First-principles data

| compound | symmetry | theory | remark | energy given off on taking up solid Ni [eV per Ni atom] |
|---|---|---|---|---|
| Al1 C3 Ta4 | No. 194 | r2SCAN | the crystal is unstable | 1.31 |